{"compound": "Ba3Sc3Ge2SbO14", "space_group": "P321", "method": "PBEsol", "cell volume [Å³]": 353.4, "number of formula units Z": 1}
{"compound": "CdPbS₂", "space_group": "Amm2", "method": "r2SCAN+rVV10+SOC", "cell volume (8 atoms) [Å³]": 188.8}
{"compound": "AsP₄Zr₅", "space_group": "Immm", "method": "r²SCAN", "cell volume [Å³]": 377.6, "number of formula units Z": 2, "volume per atom [Å³]": 18.88}
{"compound": "NNb", "space_group": "P6₃mc", "method": "PBE", "cell volume (4 atoms) [Å³]": 52.85}
{"compound": "half-Heusler LuPtBi", "space_group": "F-43m", "method": "RPBE", "cell volume [Å³]": 306.2, "number of formula units Z": 4, "volume per atom [Å³]": 25.52}
{"compound": "AsNbO₁₀Ta₂", "space_group": "Amm2", "method": "PET-OMat-S+D3(BJ) (machine-learned potential)", "cell volume [Å³]": 454.1, "number of formula units Z": 2}
{"compound": "NiO₆Pt₂Zn", "space_group": "Cmmm", "method": "r2SCAN+U", "cell volume (20 atoms) [Å³]": 212.2}
{"compound": "ClIrTe₂", "space_group": "P2₁/c", "method": "r2SCAN+rVV10", "cell volume [Å³]": 401.6, "number of formula units Z": 4}
{"compound": "Ag₃GeO₅Sc", "space_group": "C2/m", "method": "r²SCAN", "cell volume [Å³]": 1571, "number of formula units Z": 12, "volume per atom [Å³]": 13.09}
{"compound": "Ge₈SSe₇", "space_group": "P-1", "method": "r2SCAN+D4", "cell volume (32 atoms) [Å³]": 756.5}
{"compound": "Au₂La₂Sn", "space_group": "Immm", "method": "r²SCAN", "cell volume [Å³]": 264.5, "number of formula units Z": 2}
{"compound": "Ni3Pb2", "space_group": "R-3m", "method": "PBEsol", "cell volume (hexagonal axes) [Å³]": 488.2, "number of formula units Z": 6, "volume per atom [Å³]": 16.27}
{"compound": "Ba₂GeO₆Zr", "space_group": "Fm-3m", "method": "rigid-ion Morse (force field)", "cell volume [Å³]": 529.4, "number of formula units Z": 4}
{"compound": "AgLa₂S₄Tl", "space_group": "Cmcm", "method": "r2SCAN+rVV10", "cell volume [Å³]": 852.2, "number of atoms in the cell": 32, "volume per atom [Å³]": 26.63}
{"compound": "SrMn3O4", "space_group": "Cmmm", "method": "MACE-MPA-0 (machine-learned potential)", "cell volume (Z = 2) [Å³]": 245.8}
{"compound": "CuN₂O₈Sr₂", "space_group": "C2/m", "method": "MACE-MPA-0 (machine-learned potential)", "cell volume (Z = 2) [Å³]": 359.8}
{"compound": "Pd5AgAu2", "space_group": "Cmmm", "method": "PBEsol", "cell volume [Å³]": 245.9, "number of atoms in the cell": 16, "volume per atom [Å³]": 15.37}
{"compound": "Ag₂Se₄W", "space_group": "I-42m", "method": "BEEF-vdW", "remark": "doubtful: it relaxed to a cell whose proportions differ from the given one's by over 8%", "cell volume (14 atoms) [Å³]": 436.2}
{"compound": "Co₃Ni₂Pt", "space_group": "P4/mmm", "method": "PBEsol", "cell volume [Å³]": 68.19, "number of atoms in the cell": 6}
{"compound": "Mn2Co4AlSi", "space_group": "R-3m", "method": "PBEsol", "cell volume (hexagonal axes) [Å³]": 262.2, "number of formula units Z": 3}
{"compound": "WSnMo2S8", "space_group": "P-6m2", "method": "rev-vdW-DF2", "cell volume [Å³]": 227.3, "number of atoms in the cell": 12}
{"compound": "zincblende AlP", "space_group": "F-43m", "method": "MACE-MPA-0 (a learned potential that was trained on PBE), at its own relaxed structure and not DFT's", "cell volume (8 atoms) [Å³]": 165.4}
{"compound": "AuGaGe", "space_group": "F-43m", "method": "r²SCAN", "cell volume [Å³]": 234.1, "number of formula units Z": 4}
{"compound": "Co₇Ge", "space_group": "Pmm2", "method": "MACE-MPA-0 (machine-learned potential)", "cell volume (8 atoms) [Å³]": 89.24}